Q: What does r2SCAN give for the sodium lithium niobium oxide Na5Li3Nb8O24 (R-3)?
A: The magnetic moment is 0.00 μB/formula unit.

Task: estimate the HSE06 result for RbKLaNbO5 (P4/nmm).
Answer: total spin moment 0.00 μB per formula unit

Q: What does r2SCAN give for TaMo7PdAu3 (C2/m)?
A: The magnetic moment is 0.00 μB/formula unit.

Q: What does HSE06 give for BiBO3 (P21/c)?
A: The magnetic moment is 0.00 μB per formula unit.

Q: What does SCAN+rVV10 give for fluorite-type CrO2 (Fm-3m) (remark: another spin order may be lower)?
A: The total magnetic moment is 2.00 μB/formula unit.

Q: What does r2SCAN give for ScNi4Si (Cmmm)?
A: The net moment is 0.00 μB/formula unit.

Q: What does r2SCAN give for Li2PdN (P6/mmm)?
A: The magnetic moment per formula unit is 0.00 μB.

Task: estimate the HSE06+D3 result for (CH3NH3)2CdI4 (Cmce).
Answer: magnetic moment 0.00 μB per formula unit

Q: What does r2SCAN give for the titanium platinum carbide Ti9Pt2C8 (I4/mmm)?
A: The total spin moment is 0.00 μB per formula unit.

Task: estimate the r2SCAN result for the La-Mg-Ga compound LaMg3Ga2 (P6/mmm).
Answer: total spin moment per formula unit 0.00 μB

Q: What does r2SCAN+rVV10 give for the strontium zirconium telluride SrZrTe3 (Pnma)?
A: The net magnetic moment is 0.00 μB per formula unit.

Q: What does r2SCAN give for the mercury nickel oxide HgNi2O4 (Fd-3m) (remark: another spin order may be lower)?
A: The magnetic moment is 2.00 μB per formula unit.

Task: estimate the LDA result for NiAs-type MoN (P63/mmc).
Answer: magnetic moment 0.00 μB per formula unit

Task: estimate the r2SCAN+U+rVV10 result for the francium iron chloride FrFe2Cl8 (C2/m).
Answer: total magnetic moment 0.00 μB/formula unit

Task: estimate the r2SCAN result for the terbium ruthenium sulfide Tb2RuS4 (Pbam) (remark: 4f moments left out).
Answer: net magnetisation per formula unit 0.00 μB

Task: estimate the SCAN result for magnesiochromite (MgCr2O4) (remark: not the ground state).
Answer: net magnetisation per formula unit 6.00 μB

Task: estimate the r2SCAN result for Mn3Ga2 (I4/mmm).
Answer: total magnetic moment 0.21 μB/formula unit

Task: estimate the r2SCAN+U+rVV10 result for the lithium thallium chromium bromide Li2TlCrBr6 (R3).
Answer: total magnetic moment per formula unit 3.0 μB

Task: estimate the r2SCAN result for CuSc2O3(TeO3) (P21/c).
Answer: net magnetic moment 0.00 μB per formula unit

Task: estimate the r2SCAN+rVV10 result for Na2SrBe2H8 (R-3m).
Answer: total spin moment 0.00 μB/formula unit

Task: estimate the r2SCAN+U result for hexagonal CsMgCl3 (P63/mmc).
Answer: magnetic moment 0.00 μB/formula unit

Q: What does r2SCAN give for the cobalt aluminum germanide Co6Al5Ge (Cmmm)?
A: The total magnetic moment per formula unit is 0.00 μB.

Q: What does r2SCAN give for Na3NiO4 (Pmn21)?
A: The net moment per formula unit is 0.00 μB.

Q: What does r2SCAN+U+rVV10 give for Sr3LaBi4Cu2O12 (P1)?
A: The total magnetic moment is 0.00 μB per formula unit.